DFT results

Crystal, Symmetry, Method, Formation energy [eV per atom]
Al2SSe2, Cm, TM, -0.9